Computed values

According to HSE06, ZnGeSe3 in R-3, No. 148 has a unit-cell volume (hexagonal axes, 30 atoms) of 731.7 Å³.

According to PBE+U, the Gd-Co-Ga compound Gd2CoGa8 in P4/mmm, No. 123 has a unit cell volume of 204.6 Å³ and a number of atoms in the cell of 11.

At the r2SCAN+rVV10 level, NiZnSb2F16 in P-1, No. 2 shows a unit cell volume (20 atoms) of 289.0 Å³.

At the BEEF-vdW level, the Ca-Zn-Bi compound CaZn2Bi2 in P-3m1, No. 164 shows a cell volume V (Z = 1) of 146.9 Å³ and a volume per atom of 29.38 Å³.